Mn<sub>5</sub>Ga<sub>3</sub> (space group Cmmm) / r²SCAN / volume of the unit cell (Z = 2): 226.6 Å³
PbCdSn<sub>2</sub>Sb<sub>4</sub> (space group I-4) / r²SCAN+SOC / unit cell volume: 607.6 Å³ / number of formula units Z: 2
monoclinic Gd<sub>2</sub>MoO<sub>6</sub> / r²SCAN+rVV10 / volume of the conventional unit cell (Z = 8): 939.6 Å³ / volume per atom: 13.05 Å³
B19 TiAu (space group Pmma) / r²SCAN / unit cell volume (4 atoms): 67.50 Å³
TaNbO<sub>5</sub> (space group I4mm) / GGA-PBE / unit cell volume: 267.2 Å³ / number of formula units Z: 2
TiFeP (space group Pnma) / GGA-PBE / volume of the conventional unit cell: 147.2 Å³ / number of atoms in the cell: 12
TaNbS<sub>4</sub> (space group P-6m2) / r²SCAN+rVV10 / cell volume: 116.9 Å³ / number of formula units Z: 1 / volume per atom: 19.48 Å³
Li<sub>3</sub>FeN<sub>2</sub> (space group Ibam) / HSE06 / unit-cell volume (24 atoms): 223.7 Å³
CoV (space group P63/mmc) / MEAM (force field) / volume of the conventional unit cell (Z = 6): 146.3 Å³ / volume per atom: 12.19 Å³
GdNi<sub>3</sub>PdIn (space group R3m) / r²SCAN / conventional cell volume (hexagonal axes): 276.7 Å³ / number of atoms in the cell: 18
BaCaZr<sub>2</sub>O<sub>6</sub> (space group I-42m) / GGA-PBEsol / unit cell volume (20 atoms): 275.9 Å³
titanite-type CaGe<sub>2</sub>O<sub>5</sub> (space group C2/c) / r²SCAN / unit cell volume (Z = 4): 366.6 Å³
Zr<sub>3</sub>TaC<sub>2</sub> (space group P-3m1) / MACE-MPA-0 (machine-learned potential) / conventional cell volume (Z = 2): 194.2 Å³ / volume per atom: 16.18 Å³
RuSi<sub>3</sub> (space group P6<sub>3</sub>/mmc) / r²SCAN / unit cell volume: 113.8 Å³ / number of atoms in the cell: 8
Ti<sub>3</sub>FeTe<sub>6</sub> (space group R-3) / r²SCAN / conventional cell volume (hexagonal axes, Z = 3): 709.4 Å³
Zr<sub>5</sub>Pb<sub>3</sub> (space group P6<sub>3</sub>/mcm) / r²SCAN / unit cell volume (16 atoms): 377.8 Å³